1. FeB-type LaSi (Pnma): vdW-DF3-opt2 net magnetic moment per f.u. 0.00 Bohr magnetons
2. Al2VO4(PO4) (C2): r²SCAN magnetic moment 0.00 μB/formula unit
3. Ac$_3$Au$_3$Sb$_4$ (I-43d): r²SCAN+rVV10 total magnetization 0.00 μB per formula unit
4. perovskite cadmium hafnate: HSE net moment per formula unit 0.00 μB
5. PtIn (P6/mmm): r²SCAN net magnetic moment per f.u. 0.00 Bohr magnetons
6. Sr$_2$Lu$_6$O$_{11}$ (P1): HSE magnetic moment 0.00 μB/formula unit
7. Ca$_2$MnO$_3$ (P-3m1): r²SCAN net magnetic moment 0.00 μB/formula unit
8. MnCo$_3$Al$_2$ (P4/mmm): r²SCAN (remark: other calculations of this phase find no net moment) net moment per formula unit 4.69 μB
9. YHfPt$_2$ (Pmmn): r²SCAN+rVV10 net magnetic moment 0.00 μB/formula unit
10. copper(II) hexafluorozirconate (C2/m): r²SCAN+rVV10 (remark: other calculations of this phase find no net moment) magnetic moment 1.00 μB per formula unit
11. HgSc2F6 (Fd-3m): r²SCAN+rVV10 net magnetic moment per f.u. 0.00 Bohr magnetons
12. HoWB4 (Pbam): r²SCAN (remark: 4f moments left out) total spin moment 0.00 μB/formula unit
13. Sr$_2$Am$_2$O$_5$ (Cmcm): r²SCAN (remark: the magnetic order is undecided) net moment per formula unit 12.00 μB
14. FeCo$_5$B$_2$ (P2$_1$): GGA-PBEsol (remark: another spin order may be lower) net magnetic moment 7.46 μB/formula unit
15. NiSbTe (P2$_1$3): r²SCAN total spin moment 0.00 μB per formula unit
16. BiVSe4 (P-6m2): PBE+D3(BJ) (remark: another spin order may be lower) magnetic moment per formula unit 0.99 μB